DFT results

Within r²SCAN+U, CrPO<sub>5</sub>H (P-1) is found to have a states at the Fermi level per eV per atom of its element (Cr 3d) of 0.19, a states at the Fermi level per eV per atom of its element (H 1s) of 0.00, a states at the Fermi level per eV per atom of its element (P 3p) of 0.004 and a states at the Fermi level per eV per atom of its element (O 2p) of 0.050.